First-principles data

compound	space group	case	functional	remark	result
monoclinic Pt16BiSb (platinum bismuth antimonide)	C2/m	-	PET-OMat-S (machine-learned potential)	-	shear modulus (Hill average) 21.78 GPa; Young's modulus (Hill average) 63.11 GPa; Poisson's ratio (Hill average) 0.449; longitudinal speed of sound in a polycrystal 3.473 km/s; transverse speed of sound in a polycrystal 1.058 km/s; elastic Debye temperature 141.4 K
Cs2AgPBr6	Fm-3m	-	SevenNet-l3i5 (machine-learned potential)	-	shear modulus (Hill average) 9.40 GPa; Young's modulus (Hill average) 24.98 GPa; elastic constant C11 38.54 GPa; elastic constant C12 17.22 GPa; elastic constant C44 8.64 GPa; Poisson's ratio (Hill average) 0.329
rhombohedral CaMgSe2 (calcium magnesium selenide)	R-3m	-	PET-OMat-S+D3(BJ) (machine-learned potential)	-	shear modulus (Hill average) 36.78 GPa; Young's modulus (Hill average) 91.03 GPa; elastic constant C11 103.4 GPa; elastic constant C12 32.89 GPa; elastic constant C13 36.18 GPa; elastic constant C33 102.5 GPa
monoclinic Y2BiSbS6	Pm	-	DFT (PBEsol)	-	shear modulus (Hill average) 30.30 GPa; Young's modulus (Hill average) 78.42 GPa; highest zone-centre vibration of the computed cell 322.1 cm⁻¹; energy of mixing from YSbS3 and YBiS3 in the P21/m structure -0.096 meV/atom; Poisson's ratio (Hill average) 0.294; longitudinal speed of sound in a polycrystal 4.512 km/s
IrNi2Ag	R-3m	-	PET-OMat-S (machine-learned potential)	-	shear modulus (Hill average) 79.17 GPa; Young's modulus (Hill average) 207.0 GPa; elastic constant C11 336.1 GPa; elastic constant C12 132.1 GPa; elastic constant C13 102.4 GPa; elastic constant C33 279.6 GPa
rhombohedral Zn3CdO8 (zinc cadmium oxide)	R-3	-	MACE-MPA-0 (machine-learned potential)	-	shear modulus (Hill average) 44.30 GPa; Young's modulus (Hill average) 119.4 GPa; highest zone-centre vibration of the computed cell 737.7 cm⁻¹; energy of mixing from ZnO2 and CdO2 in the Pa-3 structure 14.41 meV/atom; Poisson's ratio (Hill average) 0.348; longitudinal speed of sound in a polycrystal 5.850 km/s
Ba2FeLi	R3m	-	PET-OMat-S (machine-learned potential)	not the ground state	shear modulus (Hill average) 6.04 GPa; Young's modulus (Hill average) 15.89 GPa; elastic constant C11 28.90 GPa; elastic constant C12 10.69 GPa; elastic constant C13 8.39 GPa; elastic constant C33 18.88 GPa
hexagonal Co2Ni2GaSb (cobalt nickel gallium antimonide)	P-6m2	-	MACE-MPA-0 (machine-learned potential)	-	shear modulus (Hill average) 27.47 GPa; Young's modulus (Hill average) 78.27 GPa; elastic constant C11 236.7 GPa; elastic constant C12 203.2 GPa; elastic constant C13 96.09 GPa; elastic constant C33 294.0 GPa
K2TeI2Br2	Fmmm	-	PET-MAD-S 1.6 (machine-learned potential)	-	shear modulus (Hill average) 5.20 GPa; Young's modulus (Hill average) 13.51 GPa; highest zone-centre vibration of the computed cell 157.8 cm⁻¹; energy of mixing from K2TeI4 and K2TeBr4 in the I4/mmm structure -4.381 meV/atom; Poisson's ratio (Hill average) 0.299; longitudinal speed of sound in a polycrystal 2.206 km/s
tetragonal intermetallic TaNbCo	P4/mbm	1 + 1 superlattice	PET-OMat-S (machine-learned potential)	-	shear modulus (Hill average) 63.15 GPa; Young's modulus (Hill average) 171.8 GPa; Poisson's ratio (Hill average) 0.360; longitudinal speed of sound in a polycrystal 4.949 km/s; transverse speed of sound in a polycrystal 2.315 km/s; elastic Debye temperature 310.3 K
trigonal Mo3TiC2Sn2	P3m1	-	DFT (PBEsol)	-	shear modulus (Hill average) 73.54 GPa; Young's modulus (Hill average) 194.6 GPa; elastic constant C11 276.5 GPa; elastic constant C12 134.4 GPa; elastic constant C13 132.1 GPa; elastic constant C33 297.9 GPa
rhombohedral intermetallic TiW2Mo4Al	R-3m	R-3m order with 50% unlike pairs	EAM (force field)	-	shear modulus (Hill average) 94.53 GPa; Young's modulus (Hill average) 245.7 GPa; elastic constant C11 341.3 GPa; elastic constant C12 145.4 GPa; elastic constant C13 134.3 GPa; elastic constant C33 327.4 GPa
monoclinic Sb4S2Te3Se	Pm	-	rVV10	-	shear modulus (Hill average) 20.08 GPa; Young's modulus (Hill average) 50.50 GPa; highest zone-centre vibration of the computed cell 191.1 cm⁻¹; energy of mixing from Sb2STe2 and Sb2SSe2 in the R-3m structure 2.323 meV/atom; Poisson's ratio (Hill average) 0.258
CsPbI3	P4/mbm	-	PET-MAD-S 1.6 (machine-learned potential)	-	shear modulus (Hill average) 6.60 GPa; Young's modulus (Hill average) 17.40 GPa; energy relative to the Pnma structure 20.59 meV/atom; Poisson's ratio (Hill average) 0.319; longitudinal speed of sound in a polycrystal 2.259 km/s; transverse speed of sound in a polycrystal 1.165 km/s
V4GaSiC2	P-6m2	-	PET-OMat-S (machine-learned potential)	-	shear modulus (Hill average) 125.5 GPa; Young's modulus (Hill average) 305.1 GPa; elastic constant C11 319.6 GPa; elastic constant C12 87.84 GPa; elastic constant C13 119.5 GPa; elastic constant C33 315.2 GPa
TiNbMoCo	F-43m	-	SevenNet-l3i5 (machine-learned potential)	-	shear modulus (Hill average) 32.82 GPa; Young's modulus (Hill average) 92.24 GPa; elastic constant C11 199.8 GPa; elastic constant C12 143.1 GPa; elastic constant C44 36.18 GPa; Poisson's ratio (Hill average) 0.405
tetragonal intermetallic Hf3TiRh2	P4mm	-	PET-OMAD-S (machine-learned potential)	-	shear modulus (Hill average) 56.53 GPa; Young's modulus (Hill average) 150.1 GPa; elastic constant C11 212.6 GPa; elastic constant C12 123.2 GPa; elastic constant C13 114.5 GPa; elastic constant C33 182.5 GPa
cubic Ba2RuNbO6 (barium ruthenium niobium oxide)	Fm-3m	-	SevenNet-l3i5 (machine-learned potential)	-	shear modulus (Hill average) 71.47 GPa; Young's modulus (Hill average) 187.4 GPa; elastic constant C11 276.7 GPa; elastic constant C12 110.0 GPa; elastic constant C44 64.50 GPa; highest zone-centre vibration of the computed cell 687.5 cm⁻¹
monoclinic Sc3Br2ClI6	Cm	-	rVV10	-	shear modulus (Hill average) 3.48 GPa; Young's modulus (Hill average) 9.35 GPa; highest zone-centre vibration of the computed cell 409.6 cm⁻¹; energy of mixing from ScBrI2 and ScClI2 in the Cm structure 0.132 meV/atom; Poisson's ratio (Hill average) 0.345
orthorhombic MgHg3S2Se2	Fmm2	-	DFT (PBEsol)	-	shear modulus (Hill average) 14.72 GPa; Young's modulus (Hill average) 40.50 GPa; Poisson's ratio (Hill average) 0.375; longitudinal speed of sound in a polycrystal 3.325 km/s; transverse speed of sound in a polycrystal 1.486 km/s; elastic Debye temperature 167.6 K
rhombohedral Hf5Cr2N3 (hafnium chromium nitride)	R-3m	-	PET-OMat-S (machine-learned potential)	-	shear modulus (Hill average) 80.03 GPa; Young's modulus (Hill average) 204.2 GPa; elastic constant C11 265.2 GPa; elastic constant C12 96.49 GPa; elastic constant C13 87.39 GPa; elastic constant C33 295.8 GPa
orthorhombic intermetallic TiMo2Ru	Immm	-	PET-MAD-S 1.6 (machine-learned potential)	-	shear modulus (Hill average) 72.90 GPa; Young's modulus (Hill average) 191.7 GPa; Poisson's ratio (Hill average) 0.315; longitudinal speed of sound in a polycrystal 5.387 km/s; transverse speed of sound in a polycrystal 2.801 km/s; elastic Debye temperature 376.5 K
AuAlS2	R-3m	-	PET-OMat-S+D3(BJ) (machine-learned potential)	-	shear modulus (Hill average) 20.75 GPa; Young's modulus (Hill average) 57.72 GPa; elastic constant C11 120.3 GPa; elastic constant C12 42.23 GPa; elastic constant C13 53.67 GPa; elastic constant C33 336.7 GPa
tetragonal CoPdNi2N (cobalt palladium nickel nitride)	P4/mmm	-	MACE-MPA-0 (machine-learned potential)	-	shear modulus (Hill average) 76.37 GPa; Young's modulus (Hill average) 202.9 GPa; elastic constant C11 307.5 GPa; elastic constant C12 135.4 GPa; elastic constant C13 148.8 GPa; elastic constant C33 292.5 GPa